With PET-OMat-S (machine-learned potential), we obtain for monoclinic Ru₂CoPdSi₈ (ruthenium cobalt palladium silicide) [P2/m] a unit cell volume (Z = 1) of 178.9 Å³.

With r2SCAN, we obtain for tetragonal MgPbMo₂O₈ (magnesium lead molybdenum oxide) [I4̄] a unit-cell volume of 311.2 Å³, a number of atoms in the cell of 24 and a volume per atom of 12.97 Å³.